DFT results

When TaPt (Pmma) (uniaxial strain ε = -2% along [001]) is calculated with MACE-MPA-0 (machine-learned potential) (remark: without LO-TO splitting), the ω_max(Γ) is 154 cm⁻¹.
When Ba3P2O8(01-15) on top of hexagonal CdSe(10-10) is calculated with r2SCAN+rVV10 with HSE06 band edges, the valence-band offset (Ba3P2O8 minus CdSe) is -2.11 eV and the conduction-band offset (Ba3P2O8 minus CdSe) is 3.49 eV.